Simulation summary

[r²SCAN] Yb2O2(CN2) (space group P-3m1) (remark: the magnetic order is undecided): magnetic moment = 2.00 μB per formula unit
[r²SCAN+rVV10] Hg₂CdSe₂S (space group P3m1, No. 156): magnetic moment = 0.00 μB per formula unit
[HISS] EuCu₄Sn₂ (space group I4/mcm, No. 140) (remark: another spin order may be lower): magnetic moment = 7.14 μB per formula unit
[N12] Ni₆CuAu (space group P2/m, No. 10) (remark: another spin order may be lower): magnetic moment = 2.65 μB per formula unit
[r²SCAN+rVV10] V₆SeS₁₁ (space group Pm, No. 6) (remark: the magnetic order is undecided): magnetic moment = 0.00 μB per formula unit
[LDA] NaAc2FeSe6 (space group Fm-3m) (remark: another spin order may be lower): magnetic moment = 2.37 μB per formula unit
[r²SCAN-L] TiAlV₂Pd₁₂ (space group I4/mmm, No. 139) (remark: another spin order may be lower): magnetic moment = 2.25 μB per formula unit
[PBEsol+SOC] LiMnC2O6 (space group R-3) (remark: another spin order may be lower): magnetic moment = 4.00 μB per formula unit